Calculated properties

compound; symmetry; method; total magnetic moment [μB/formula unit]
Al1 Ga2 N3; Imm2; r2SCAN+D4; 0.00